tetragonal Y4In2N (I4/mmm) / r2SCAN / formation energy -0.9 eV/atom
tetragonal CoAlGe (P4/nmm) / PET-OMat-S (machine-learned potential) / formation energy -0.3 eV/atom
rhombohedral RhTi15S32 (R3m) / r2SCAN / formation energy -1.4 eV/atom
Cd2Sn2Sb3P (C2) / HSE06 (remark: doubtful: it includes the strain energy of another functional's geometry) / formation energy -0.1 eV/atom
rhombohedral SrZrN2 (R-3m) / HSE06 / formation energy -1.4 eV/atom
hexagonal TiCrC2 (P6_3/mmc) / r2SCAN / formation energy -0.4 eV/atom
PbSnO2 (Pmmn) / mBEEF (remark: doubtful: it includes the strain energy of another functional's geometry) / formation energy -1.1 eV/atom
Tl3OF (P21/m) / r2SCAN+rVV10 / formation energy -1.1 eV/atom
trigonal Ba3ZrNb2O9 (P-3m1) / r2SCAN / formation energy -3.3 eV/atom
orthorhombic SnGeSc4Te8 (C222) / PBEsol (remark: doubtful: it relaxed to a cell whose proportions differ from the given one's by over 8%) / formation energy -0.8 eV/atom
FeNi6Sn (P-6m2) / r2SCAN / formation energy -0.1 eV/atom
orthorhombic KNb3O6(TeO3)2 (Pbcm) / r2SCAN / formation energy -2.3 eV/atom
orthorhombic Sb2Se5 (Fdd2) / HSE06 (remark: doubtful: it includes the strain energy of another functional's geometry) / formation energy -0.1 eV/atom
triclinic TlLa2CuW4O16 (P1) / HSE06 / formation energy -2.3 eV/atom
Hf2W2CN2 (Imm2) / PBEsol / formation energy -0.7 eV/atom
monoclinic Ca3MoO6 (P2_1/c) / r2SCAN / formation energy -2.9 eV/atom
tetragonal TaSe2 (P4_2/mnm) / SevenNet-l3i5 (machine-learned potential) / formation energy -0.6 eV/atom
BaMg(TeO3)2 (Pnma) / PBE0 / formation energy -1.9 eV/atom
MnAl (Pnma) / r2SCAN / formation energy -0.3 eV/atom; vs measured: MnAl (phase not stated): formation enthalpy = -43.4 kJ/mol
orthorhombic BaErCuS3 (Cmcm) / HSE06 / formation energy -1.9 eV/atom
tetragonal SnPb4CGe4 (I-4m2) / PBEsol / formation energy 0.6 eV/atom
orthorhombic Zn2MoO5 (Pnma) / r2SCAN / formation energy -1.8 eV/atom
trigonal CoZnSb2 (P-3m1) / r2SCAN / formation energy 0.0 eV/atom
cubic La5Y3O12 (I2_13) / HSE06 / formation energy -3.6 eV/atom
tetragonal HfNbNi2 (P4/nmm) / r2SCAN / formation energy -0.3 eV/atom
rhombohedral Ba2Sr2Sn15 (R-3m) / r2SCAN / formation energy -0.3 eV/atom
Sr2Sn3O8 (C2/m) / HSE06 / formation energy -2.1 eV/atom
monoclinic RbHfAsSe (P2_1/m) / r2SCAN / formation energy -1.3 eV/atom
monoclinic V(SH)S (P2_1/m) / r2SCAN+rVV10 / formation energy -0.8 eV/atom
monoclinic La3Ni4Zn7 (C2/m) / r2SCAN / formation energy -0.3 eV/atom
tetragonal ZrTiPd2Cu2Al2 (P-4m2) / r2SCAN / formation energy -0.6 eV/atom
tetragonal MnPd3Zn12 (P4/mmm) / r2SCAN / formation energy -0.3 eV/atom